{"formula": "amorphous ZrO1.45N0.36/4H-SiC interface", "xc": "r²SCAN", "remark": "a learned potential made the glass", "density ρ of the insulating film [g/cc]": 5.31, "optical dielectric constant of the insulator": 5.25}
{"formula": "amorphous Y0.8Ta0.2O1.7 on GaN", "xc": "r²SCAN", "remark": "a learned potential made the glass", "density ρ of the insulating film [g/cc]": 5.761, "optical dielectric constant of the insulator": 3.906}